- tetragonal AcCsF₄ [P4/mmm, No. 123]: r2SCAN mean Bader charge (Cs) 0.92 e, mean Bader charge (Ac) 2.48 e, mean Bader charge (F) -0.85 e
- monoclinic Sm₄N₂S₃ [C2/m, No. 12], neutral missing nitrogen atom, N-rich: r2SCAN formation energy 3.27 eV
- PbCrO4 [P21/c]: r2SCAN mean Bader basin volume (Pb) 20.1 Å³, mean Bader basin volume (Cr) 7.2 Å³, mean Bader basin volume (O) 15.2 Å³
- trigonal ZrSi₂N₄ [P-3m1, No. 164]: r2SCAN bulk modulus 99 GPa